Simulation summary

ZnSnSiO5 (Pcca) was studied in r2SCAN+rVV10, where its total magnetic moment equals 0.00 μB/formula unit.
BaPbTiO₄ (P2₁) was studied in r²SCAN, where its net moment equals 0.00 μB/formula unit.